Simulation summary

According to DFT (r2SCAN), Ba₂BiCdO₆ (#148) has a unit-cell volume (hexagonal axes, 30 atoms) of 463.8 Å³ and a volume per atom of 15.46 Å³. According to SOGGA, MoSi2-type Au₂Al has a unit cell volume of 95.57 Å³ and a number of formula units Z of 2. At the DFT (LDA) level, FeSnAl (I4mm) shows a conventional cell volume of 88.32 Å³, a number of formula units Z of 2 and a volume per atom of 14.72 Å³. According to PET-OMAD-S (machine-learned potential), B₄P₃N (#215) has a unit-cell volume of 80.35 Å³ and a number of formula units Z of 1. At the DFT (PBEsol) level, TiVMoRu (#216) shows a cell volume V (Z = 4) of 224.4 Å³ and a volume per atom of 14.03 Å³. According to DFT (r2SCAN), Al₃N₂As (#119) has a volume of the unit cell (Z = 2) of 164.0 Å³ and a volume per atom of 13.66 Å³. According to optB86b-vdW, BaAu2InSn (I-4m2) has a cell volume (Z = 2) of 261.9 Å³. At the PET-OMat-S (machine-learned potential) level, CaCuZn₂Se₄ (#121) shows a unit-cell volume (16 atoms) of 409.3 Å³ and a volume per atom of 25.58 Å³. At the rVV10 level, MgThIBr₅ (#8) shows a cell volume V (Z = 2) of 568.7 Å³ and a volume per atom of 35.54 Å³. At the DFT (r2SCAN) level, BaCaTi₂O₆ (#25) shows a unit cell volume of 123.3 Å³, a number of atoms in the cell of 10 and a volume per atom of 12.33 Å³. According to DFT (r2SCAN), TaVCN (#160) has a unit cell volume (hexagonal axes) of 119.9 Å³ and a number of formula units Z of 3. According to PET-OMAD-S (machine-learned potential), InAl₂Sb₃ (#31) has a volume of the unit cell (Z = 2) of 369.6 Å³ and a volume per atom of 30.80 Å³.